Calculated properties

| formula | space group | method | remark | static dielectric constant ε_0 | experimental value |
|---|---|---|---|---|---|
| CdV2O6 | Amm2 | PBEsol | - | 13.9 | - |
| tetragonal MgMnGaO4 | P4122, No. 91 | r2SCAN+U and HSE06 | - | 9.9 | - |
| orthorhombic SrLu2O4 | Pnma, No. 62 | r2SCAN | - | 17.1 | - |
| rhombohedral Na7NbO6 | R3, No. 146 | r2SCAN+D3(BJ)-ATM | - | 11.9 | - |
| rhombohedral Sc2InAl2N5 | R3m, No. 160 | PBEsol | - | 36.4 | - |
| monoclinic Rb2KCoF6 | C2/m, No. 12 | r2SCAN+U and HSE06 | has imaginary modes | 7.5 | - |
| BiRuS | P21/c | r2SCAN | - | 36.1 | - |
| orthorhombic ordered AlAs0.75Sb0.25 | I212121, No. 24 | PBEsol | doubtful | 12.3 | - |
| orthorhombic Zn2HfO4 | Pbam, No. 55 | PBEsol | - | 26.0 | - |
| tetragonal Na2Mg2PAs | P4mm, No. 99 | PBEsol | doubtful | 17.7 | - |
| monoclinic KCu3O2 | P2, No. 3 | PBEsol | doubtful | 9.8 | - |
| Ruddlesden–Popper Sr4Ti3O10 | - | r2SCAN+D3(BJ) | - | 210.2 | static permittivity = 76.1 (ceramic, at 2.2 GHz) |